First-principles data

V0.5Cr0.5O2 in Cmmm, statistically disordered mixed crystal
functional: r2SCAN+U
remark: The cell didn't keep the structure that is given, since the atoms of one kind of site moved 0.22 Å together, so its values are those of a distorted form
mixing enthalpy: -49.8 meV atom⁻¹
enthalpic interaction parameter: -0.597 eV per shared site
net spin magnetization: 0.50 μB/atom
ρ_calc: 4.67 g cm⁻³
relative volume deviation from Vegard's law: 2.4 %

Ti0.75Cr0.25Rh3 in Pm-3m, statistically disordered mixed crystal
functional: r²SCAN
mixing enthalpy: 6.9 meV atom⁻¹
enthalpic interaction parameter: 0.147 eV per shared site
ρ_calc: 10.72 g cm⁻³
relative volume deviation from Vegard's law: 0.0 %

Ca0.75Sr0.25Rh2Ge2 in I4/mmm, statistically disordered mixed crystal
functional: r²SCAN
mixing enthalpy: 2.9 meV atom⁻¹
enthalpic interaction parameter: 0.078 eV per shared site
ρ_calc: 7.38 g cm⁻³
relative volume deviation from Vegard's law: -0.1 %

Ni0.5Mg0.5TiO3 in R-3, statistically disordered mixed crystal
functional: r2SCAN+U
mixing enthalpy: -1.1 meV atom⁻¹
enthalpic interaction parameter: -0.022 eV per shared site
net spin magnetization: 0.00 μB/atom
ρ_calc: 4.48 g cm⁻³
relative volume deviation from Vegard's law: 0.0 %

In0.889Ga0.111As in F-43m, random alloy
functional: r2SCAN+rVV10
mixing enthalpy: 6.3 meV atom⁻¹
enthalpic interaction parameter: 0.127 eV per shared site
ρ_calc: 5.59 g cm⁻³
relative volume deviation from Vegard's law: 0.0 %

SrHf0.625Sn0.375O3 in I4/mcm, statistically disordered mixed crystal
functional: r²SCAN
remark: The cell didn't keep the structure that is given, since the atoms of one kind of site moved 0.32 Å together, so its values are those of a distorted form
mixing enthalpy: -10.1 meV atom⁻¹
enthalpic interaction parameter: -0.216 eV per shared site
ρ_calc: 7.16 g cm⁻³
relative volume deviation from Vegard's law: 0.1 %

Fe0.75Zr0.25Pt3 in Pm-3m, statistically disordered mixed crystal
functional: r²SCAN
mixing enthalpy: 5.9 meV atom⁻¹
enthalpic interaction parameter: 0.126 eV per shared site
ρ_calc: 17.89 g cm⁻³
relative volume deviation from Vegard's law: 0.3 %

Cu0.35Ag0.65InTe2 in I-42d, statistically disordered mixed crystal
functional: r2SCAN+rVV10
mixing enthalpy: 3.6 meV atom⁻¹
enthalpic interaction parameter: 0.064 eV per shared site
ρ_calc: 5.98 g cm⁻³
relative volume deviation from Vegard's law: -0.1 %

CuRh2S2Se2 in Fd-3m, random alloy
functional: r²SCAN
mixing enthalpy: 8.7 meV atom⁻¹
enthalpic interaction parameter: 0.061 eV per shared site
ρ_calc: 6.43 g cm⁻³
relative volume deviation from Vegard's law: -0.1 %

Ni1.5Zn0.5P2O7 in C2/m, statistically disordered mixed crystal
functional: r2SCAN+U
mixing enthalpy: -2.5 meV atom⁻¹
enthalpic interaction parameter: -0.072 eV per shared site
net spin magnetization: 0.00 μB/atom
ρ_calc: 4.14 g cm⁻³
relative volume deviation from Vegard's law: 1.6 %

Mg0.25Pd0.75F2 in P42/mnm, statistically disordered mixed crystal
functional: r²SCAN
mixing enthalpy: 19.2 meV atom⁻¹
enthalpic interaction parameter: 0.308 eV per shared site
ρ_calc: 5.17 g cm⁻³
relative volume deviation from Vegard's law: 0.5 %

GdAl0.5Sc0.5O3 in Pnma, statistically disordered mixed crystal
functional: r²SCAN
mixing enthalpy: 28.1 meV atom⁻¹
enthalpic interaction parameter: 0.562 eV per shared site
net spin magnetization: 0.00 μB/atom
ρ_calc: 6.98 g cm⁻³
relative volume deviation from Vegard's law: 0.6 %

ZnSe0.636S0.364 in F-43m, statistically disordered mixed crystal
functional: r²SCAN
mixing enthalpy: 7.3 meV atom⁻¹
enthalpic interaction parameter: 0.063 eV per shared site
ρ_calc: 4.91 g cm⁻³
relative volume deviation from Vegard's law: -0.1 %

Al1.875Y0.125O3 in R-3c, statistically disordered mixed crystal
functional: r²SCAN
mixing enthalpy: 49.6 meV atom⁻¹
enthalpic interaction parameter: 2.116 eV per shared site
ρ_calc: 4.13 g cm⁻³
relative volume deviation from Vegard's law: 0.0 %

Be0.625Zn0.375SiN2 in Pna21, statistically disordered mixed crystal
functional: r²SCAN
mixing enthalpy: 43.9 meV atom⁻¹
enthalpic interaction parameter: 0.750 eV per shared site
ρ_calc: 3.94 g cm⁻³
relative volume deviation from Vegard's law: 0.7 %

Gd0.125Y0.875TaO4 in C2/c, statistically disordered mixed crystal
functional: r²SCAN
mixing enthalpy: 0.3 meV atom⁻¹
enthalpic interaction parameter: 0.019 eV per shared site
ρ_calc: 7.70 g cm⁻³
relative volume deviation from Vegard's law: 0.0 %